DFT results

Within DFT (PBEsol), LaRu2B2 (space group Fddd) is found to have a volume of 14.8 Å3/atom. ZrCuSn2 (space group P4/nmm) was studied in r2SCAN meta-GGA, where its λ_e-ph equals 0.51, its proportion of the total e-ph coupling strength λ carried by the three lowest-lying branches equals 33 %, its T_c equals 0.88 K, its T_c^aniso equals 1.0 K, its critical temperature T_c estimated with McMillan's equation equals 1.1 K and its Allen–Dynes T_c equals 1.1 K. Within r2SCAN+U, Rb2Li2PuO4 (space group C2/m) is found to have a rubidium 4p occupation number per atom of 5.9, an occupied Rb 4p band center relative to the valence band maximum of -11.29 eV, a plutonium 6d occupation number per atom of 1.5, an occupied Pu 6d band center relative to the valence band maximum of -3.16 eV, a plutonium 5f occupation number per atom of 4.9 and an occupied Pu 5f band center relative to the valence band maximum of -1.05 eV. Ag1 B1 Se2 (space group C2/m, No. 12) was studied in r2SCAN and r2SCAN+rVV10, where its highest polar LO phonon frequency equals 819 cm⁻¹. the titanium chromium arsenide TiCrAs (space group Pnma, No. 62) was studied in r2SCAN meta-GGA, where its volume equals 14.9 Å3/atom. Within r2SCAN+rVV10, the magnesium manganese gallium selenide MgMnGa4Se8 (space group C2, No. 5) is found to have a manganese 3d occupation number per atom of 5.3, an occupied Mn 3d band center relative to the valence band maximum of -2.53 eV, a gallium 4s occupation number per atom of 1.0, an occupied Ga 4s band center relative to the valence band maximum of -7.08 eV, a gallium 4p occupation number per atom of 1.7 and a selenium 4p occupation number per atom of 4.6. Within r2SCAN meta-GGA, a random alloy of PtCu0.75Fe2.25 (space group Pm-3m, No. 221) is found to have a mean absolute spin magnetic moment within Pt atomic spheres of 0.36 μB, a mean absolute spin magnetic moment within Fe atomic spheres of 3.13 μB and a mean absolute spin magnetic moment within Cu atomic spheres of 0.09 μB. ThSe3 (thorium triselenide) (space group P21/m, No. 11) was studied in r2SCAN + spin-orbit coupling (remark: The undoped crystal's own electrons and holes change the coefficient by 10 μV/K or more up to 10¹⁸ per cm³ at 900 K, and the second set's often at heavier doping and lower temperature too. Those values hang on the gap, and on giving electrons and holes the same relaxation time. r2SCAN usually makes a gap too narrow. HSE06 gives these bands a gap of 2.04 eV), where its Seebeck coefficient α at 900 K without doping equals -702 uV/K. the titanium tungsten oxide TiW2O6 (space group Pnnm, No. 58) was studied in r2SCAN+U, where its maximum local magnetic moment equals 0.86 μB, its μ_0M_s equals 0.00 T and its energy gain of the FM state over the most stable alternative spin configuration equals -40 meV per magnetic atom. Ti3Co4Ag (space group C2/m) was studied in r2SCAN meta-GGA, where its mean density of states in a window of roughly ±0.4 eV centred on E_F equals 0.743 states/eV per atom. Within r2SCAN meta-GGA, intermetallic Ti3Zn5 (space group Cmmm, No. 65) (remark: metallic, and in good metals electrons carry most of the heat) is found to have a Pugh ratio (K/G) of 2.16, a longitudinal elastic wave velocity (v_l) of 5.21 km/s, a sound velocity v_T (shear mode) of 2.79 km/s, an average speed of sound of 3.12 km/s, a Debye temperature T_D of 375 K and a glass limit of κ_lat of 0.98 W/(m·K). the strontium copper gallium selenide SrCu2GaSe4 (space group I-42m, No. 121) was studied in r2SCAN meta-GGA, where its L* value equals 55, its CIELAB a* equals 6, its CIELAB yellow-blue coordinate b* equals -9 and its C* equals 11. Li on Zn's site in Mg4ZnO5 (space group C2/m) was studied in DD-RSH-CAM (remark: further charges may be stable), where its acceptor ionization energy (0/-) equals 1.51 eV and its (0/-) charge transition level below the CBM equals 5.79 eV. CsCl-type LaAg (space group Pm-3m, No. 221) was studied in optB86b-vdW, where its enthalpy of formation equals -0.26 eV/atom. the lutetium zinc nitride LuZn3N3 (space group P63/mmc, No. 194) was studied in HSE06 hybrid DFT, where its computed minimum vertical gap between the valence and conduction bands equals 1.68 eV. Within r2SCAN meta-GGA, CsIn(HPO4)2 (space group P-1) is found to have an energy above the hull (EAH) of 0.0 meV/atom, a cohesive energy per atom of 4.77 eV/atom and a calculated density of 3.96 g/cm3.